Simulation summary

Formula, Symmetry, Method, Result
B11 TiAg, P4/nmm, EAM (force field), cell volume V 70.80 Å³; number of formula units Z 2
Y₂Zr₆SO, "Fm-3m, cubic", SevenNet-0 (machine-learned potential), volume of the unit cell 845.4 Å³; number of formula units Z 4
BaGe2P2, P42mc, r2SCAN meta-GGA, unit cell volume 501.0 Å³; number of formula units Z 4; volume per atom 25.05 Å³
RbLiBr₂, "Cmc2₁, orthorhombic", r2SCAN meta-GGA, unit-cell volume 507.0 Å³; number of atoms in the cell 16; volume per atom 31.69 Å³
Ti₂N₂Se, "P-3m1, trigonal", MACE-MPA-0 (machine-learned potential), unit cell volume (Z = 1) 64.70 Å³
W₂GaC, "Cm, monoclinic", GGA-PBEsol, conventional cell volume (Z = 2) 103.9 Å³
TcN, Pm-3m, vdW-DF2, unit cell volume 71.08 Å³; number of atoms in the cell 6; volume per atom 11.85 Å³
BeCdSSe, "R3m, rhombohedral", r2SCAN meta-GGA, volume of the conventional unit cell (hexagonal axes) 252.9 Å³; number of formula units Z 3